Within RPA+ on HSE06's orbitals, migration of the He interstitial in bixbyite indium sesquioxide (q=0) (remark: this method missed its lab check) is found to have an activation energy for 3D migration of 0.96 eV.
Within r2SCAN on a learned potential's paths, migration of the Al interstitial in ordered AlSb₀.₁₂₅As₀.₈₇₅ (No. 216) (ion charge: 3, path: the easiest) is found to have an activation energy for migration of 1.20 eV.
Within RPA+ on r2SCAN's orbitals, migration of the Na interstitial in monoclinic hafnium dioxide (q=+1) (remark: this method missed its lab check) is found to have an activation energy for migration in the (-1 0 2) plane of 2.76 eV.
Migration of the Cu interstitial in CdTe (cadmium telluride) (q=+1) was studied in r2SCAN meta-GGA, where its migration barrier for 3D diffusion equals 0.43 eV.